Formula	Symmetry	Functional	Highest AO figure of merit for longitudinal acoustic waves [10⁻¹⁵ s³/kg]	Maximum n⁷p²/(ρv) for Brillouin scattering [10⁻⁹ m² s/kg]	Pressure dependence of the mean index of refraction d⟨n⟩/dP [10⁻³ per GPa]	Stress-optical constant C_max [per TPa]
AgMgGaTe3	Cm, monoclinic	r2SCAN+rVV10	85.83	214	-8.11	50.21
Cs4SCl2	Cmmm, orthorhombic	r2SCAN+rVV10	148.49	764	91.86	43.48
Be2Ge2Sb3P	C2, monoclinic	r2SCAN+rVV10	52.24	1364	-16.15	30.65